formula; symmetry; system; measured; method; remark; total magnetic moment per atom [μB per atom]
CsAg; Fm-3m; -; -; r²SCAN; -; 0.0
Na3Mg2SbO6; C2/m; -; -; r2SCAN+rVV10; -; 0.0
MgFe2O4; P4122; -; MgFe2O4 (spinel, Fd-3m): saturation moment per atom = 0.157 μB (0 K); r²SCAN; -; 0.0
Sc2SbTe; R-3m; -; -; r2SCAN+rVV10; -; 0.0
Sn(PO4)(OH)·H2O; P21/c; -; -; r²SCAN; -; 0.0
ZrTaOs; Imma; -; -; r²SCAN; -; 0.0
Nb3Mn8Ga; P3m1; -; -; r²SCAN; -; 0.0
GdFe3(BO3)4; R32; -; -; AM05; in its own antiferromagnetic order; 0.0
Zn4TeSe3; I-42m; -; -; r²SCAN; -; 0.0
Fe2Al7Si2; P21/c; -; -; r²SCAN; -; 0.0
MnInMoF6; P-31c; -; -; r2SCAN+U; -; 0.9
HfMnPd14; P4/mmm; -; -; r²SCAN; -; 0.4
Mg3AgSb3; P3m1; -; -; r2SCAN+rVV10; -; 0.0
LaIrCoO6; P312; -; -; LDA; -; 0.3
ordered MnGe0.5Sn0.5; P4/mmm; -; -; PBEsol; not the ground state; 0.8
pyrochlore Lu2V2O7; -; opposite spins on successive (001) layers; Lu2V2O7 (pyrochlore, Fd-3m): saturation moment per atom = 0.169 μB (4.2 K); PBEsol; -; 0.0
PuIr2Si2; P4/nmm; uniaxial [110] strain of +1.5%; -; PBEsol; not the ground state; 1.0
pyrite-type SnN2; -; -; -; r²SCAN; -; 0.0
Cu3Ni4ZrO12; Im-3; -; -; r2SCAN+U; -; 0.2
CsKRhF6; P3m1; -; -; OFR2; -; 0.1
Y2CoWO6; R-3; -; -; WC; -; 0.3
Cs2Mg8Te9; Pm-3m; -; -; r2SCAN+rVV10; -; 0.0
Sr3LaV4O12; I4/m; -; -; r2SCAN+U; -; 0.0
CrTeCl; Pmmn; -; -; r2SCAN+rVV10; the magnetic order is undecided; 1.0
Ba2MgGa; R3m; -; -; r2SCAN+rVV10; -; 0.0
RbPaTe2; R-3m; -; -; r2SCAN+rVV10; -; 0.0
Si2Se; Cmcm; -; -; rev-vdW-DF2; -; 0.0
CsTmO2; R-3m; -; -; HSE06; -; 0.5
CuSeF6; P-1; -; -; r2SCAN+U; -; 0.0
Sc8ZrN6; R-3; -; -; r²SCAN; -; 0.0
WMoPt4; -; (110) film, about 8 Å thick, with Fe for the outermost Mo; -; PBEsol; -; 0.3
NbCoAu; Cmcm; -; -; r²SCAN; -; 0.0